First-principles data

BiGeTe3 (space group R-3) by r2SCAN => conventional cell volume (hexagonal axes) 1070 Å³, number of formula units Z 6
Zn<sub>4</sub>Se<sub>3</sub>Te (space group Cm, No. 8) by PBEsol => cell volume V 378.5 Å³, number of atoms in the cell 16
MgRh2Zn (space group P4/mmm) by r2SCAN => unit cell volume 55.64 Å³, number of atoms in the cell 4, volume per atom 13.91 Å³
LiF (space group Fm-3m) by PBEsol => cell volume 64.14 Å³, number of formula units Z 4
Mn<sub>2</sub>BiS (space group C2/m, No. 12) by HSE06 => cell volume V 172.3 Å³, number of formula units Z 2
Sr<sub>3</sub>Au<sub>2</sub> (space group R-3, No. 148) by PBEsol => volume of the unit cell (hexagonal axes) 1437 Å³, number of atoms in the cell 45
kesterite-type Cu<sub>2</sub>CdSnSe<sub>4</sub> by HSE06 => cell volume 398.2 Å³, number of atoms in the cell 16
Mg2AsP7 (space group P1) by TM => unit cell volume (10 atoms) 196.1 Å³